When Ba₂Au₄Zn₃Al in P-4m2, No. 115 is calculated with DFT-r2SCAN, the quadrupole coupling size (Al) is 0.392 MHz and the highest NQR line (Al) is 0.118 MHz. When KMnTe₂(100) in I-4m2, No. 119 (d_slab = 6.4 Å) is calculated with DFT-HSE06 (remark: doubtful: it includes the strain energy of another functional's geometry), the surface energy is 0.4 J/m². When NaInPaBr₆ in P-31c, No. 163 is calculated with r2SCAN+rVV10, the electron density of states mass is 14 m_e, the effective density of conduction states at 300 K is 1.3e+21 per cm³, the distance to the next conduction band of its spin is 0.00 eV, the distance to the conduction bottom of the other spin is 0.42 eV, the hole density of states mass is 18 m_e and the effective density of valence states at 300 K is 1.9e+21 per cm³. When SnPdTe₃Se in P3m1, No. 156 is calculated with DFT-HSE06, the density of states within about 0.2 eV of the Fermi level is 0.328 states/eV per atom. When Rb₂Cr₂TiTe₆ in C2/m, No. 12 is calculated with r2SCAN+rVV10, the sizes of spin moments (with spin-orbit coupling, Cr) is 3.16 μB, the sizes of spin moments (with spin-orbit coupling, Ti) is 0.25 μB and the net spin moment (with spin-orbit coupling) is 6.10 μB per formula unit. When AgSbBr₄ in C2/c, No. 15 is calculated with r2SCAN+rVV10, the electron mass within layers is 1.2 m_e, the electron density of states mass is 3.1 m_e, the effective density of conduction states at 300 K is 1.4e+20 per cm³, the distance to the next conduction band is 0.19 eV, the hole mass is 0.59 m_e and the hole mass within layers is 0.51 m_e. We ran DFT-r2SCAN on LaMgCuSi₂ in I-4m2, No. 119 and found that its formation energy is -0.5 eV per atom. We ran DFT-r2SCAN on Cr in Im-3m (at 600 K) and found that its median free path (heat carriers) is 110 nm, its median speed (heat carriers) is 3.3 km/s and its median lifetime (heat carriers) is 21 ps. When BaCdPH in P6₃mc, No. 186 is calculated with DFT-PBEsol (remark: without LO-TO splitting), the highest zone-center phonon frequency is 1225 cm⁻¹. When Sc₂RhAl₃ in P6₃/mmc, No. 194 is calculated with DFT-r2SCAN, the magnetisation is 0.037 T and the spin polarisation at Fermi level is 20 %. When AgGaSeS in Cc, No. 9 is calculated with DFT-r2SCAN, the mean on site force constant (Ag) is 46 N/m, the mean on site force constant (Ga) is 162 N/m, the mean on site force constant (Se) is 134 N/m and the mean on site force constant (S) is 143 N/m. When a nitrogen vacancy defect in wurtzite AlN in P6₃mc, No. 186 is calculated with r2SCAN with HSE06 band edges, the transition level above valence band (+3/+2) is 0.85 eV, the transition level below conduction band (+3/+2) is 4.75 eV, the transition level above valence band (+2/+1) is 1.05 eV, the transition level below conduction band (+2/+1) is 4.55 eV, the transition level above valence band (+1/0) is 4.27 eV and the transition level below conduction band (+1/0) is 1.33 eV. When SrNbCN in P4/nmm, No. 129 is calculated with DFT-r2SCAN, the density is 5.32 g/cm³, the energy above competing phases is 36 meV/atom, the cohesive energy is 6.01 eV/atom and the states at Fermi level is 0.09 per eV per atom. When LiPbMnO₄ in Imma, No. 74 is calculated with DFT-HSE06, the sizes of the largest moments within atomic spheres (Mn) is 3.38 μB. When Ta₄Ir₅Sb₅ in I-4, No. 82 is calculated with r2SCAN + spin-orbit coupling (remark: The undoped crystal's own electrons and holes change the coefficient by 10 μV/K or more up to 10¹⁸ per cm³ at 900 K, and the second set's often at heavier doping and lower temperature too. Those values hang on the gap, and on giving electrons and holes the same relaxation time. HSE06 gives these bands a gap of 1.53 eV), the undoped conductivity over relaxation time (600 K) is 0.00025 ×10¹⁸ per Ω m s and the undoped conductivity over relaxation time (900 K) is 0.015 ×10¹⁸ per Ω m s. When SrMg₂Ag₄ in I4/mmm, No. 139 (under uniaxial strain of +3% in the [110] direction) is calculated with DFT-PBEsol (remark: doubtful), the density of states within about 0.2 eV of the Fermi level is 0.343 states/eV per atom.